PET-OMat-S+D3(BJ) (machine-learned potential) predicts that SrAlSnH (strontium aluminum tin hydride) (P3m1, no. 156) has a C44 of 35.50 GPa, a Poisson's ratio (Hill) of 0.201, a longitudinal wave velocity of the polycrystalline aggregate of 4.404 km/s, a polycrystalline transverse sound velocity of 2.693 km/s and a θ_D from elastic constants of 318.1 K.
r²SCAN predicts that Hf2NbTe2 (hafnium niobium telluride) (I4/mmm, no. 139) has a Fermi-surface rms of the electron group velocity of 0.52 ×10⁶ m/s, a logarithmic moment ω_ln of the Eliashberg function of 13 meV, a coupling-weighted RMS phonon energy of 16 meV, an electron-phonon coupling constant λ times mean square phonon energy of 97 meV², a phonon energy at which the cumulative electron-phonon coupling λ(ω) reaches half its total of 15 meV and a phonon cutoff energy of 29 meV.
r2SCAN+rVV10 predicts that NaPS2 (Cc, no. 9) has a formation energy from the elements of -0.72 eV/atom.
r²SCAN predicts that Rb2ZrClBr5 (I4mm, no. 107) has a formation energy from the elements of -2.04 eV/atom.